Computed values

## YBi in P-6m2
Boltzmann transport at a constant relaxation time (r²SCAN's bands fitted to HSE06's, with spin-orbit coupling) results
p-type Nv*K* at 600 K and a carrier density of 10²⁰ cm⁻³: 9.8